## Ca5Ge3O11 (space group P-1), electrons
r2SCAN + SOC results
thermoelectric power at 300 K and a carrier density of 1e+18 cm⁻³: -398 uV/K
thermoelectric power at 300 K and a carrier density of 1e+19 cm⁻³: -208 uV/K
thermoelectric power at 300 K and a carrier density of 1e+20 cm⁻³: -66 uV/K

## HgP2 (space group R3m), holes
HSE06 + SOC results
thermoelectric power at 300 K and a carrier density of 1e+18 cm⁻³: 699 uV/K
thermoelectric power at 300 K and a carrier density of 1e+19 cm⁻³: 501 uV/K
thermoelectric power at 300 K and a carrier density of 1e+20 cm⁻³: 302 uV/K
thermoelectric power at 300 K and a carrier density of 1e+21 cm⁻³: 104 uV/K